Compound & Space group & Theory & DOS(E$_{F}$) [per eV per atom] \\
\hline
Al$_{3}$Ga$_{2}$La & C2/m & DFT (r2SCAN) & 0.37 \\
SnInPd & Fmmm & DFT (r2SCAN) & 0.38 \\